Ir3Ni in P4/mmm, (110) surface, 7.6 Å film by PBEsol => surface energy 3.25 J/m2
(103)-oriented ThCr2Si2-type Co₂PrP₂ surface, Co termination above P by r2SCAN => surface energy 1.16 J/m2
Ag2AsSe3 in Imm2, (100) surface, 9.1 Å film by r2SCAN+SOC (remark: doubtful: it includes the strain energy of another functional's geometry) => surface energy 0.17 J/m2
(0001)-oriented Al₅FeZr₃ surface in P-3m1 by r2SCAN => surface energy 1.75 J/m2
(100)-oriented TlNa₂PO₄ surface in I-42m, 11.2 Å film by PBEsol+D3(BJ) (remark: doubtful: it includes the strain energy of another functional's geometry) => surface energy 0.80 J/m2
(112)-oriented mercury(II) bromide iodide surface in Cmc2₁ by r2SCAN+rVV10 => surface energy 0.16 J/m2
(0001)-oriented CuCa₂Si₃ surface in P6/mmm by r2SCAN => surface energy 1.21 J/m2
BaAu5 in P6/mmm, (20-21) surface by r2SCAN+rVV10 => surface energy 0.96 J/m2